Simulation summary

15R-ZnS, at 600 K | DFT (r2SCAN) | lattice contribution to the thermal conductivity 13 W/m·K | monoisotopic lattice thermal conductivity 14 W/m·K | lattice thermal conductivity including grain-boundary scattering (100 nm grains) 6.2 W/m·K | thermal diffusivity α (lattice only) 6.4 mm²/s | constant-volume heat capacity 2.06 MJ/(m³ K) | anharmonic phonon line width in % of frequency (heat-capacity-weighted average) 4.1
Ti2Rh2Co3Ni (space group Fmmm), +1.2% uniaxial strain along [001] | HISS | calculated energy band gap 0.00 eV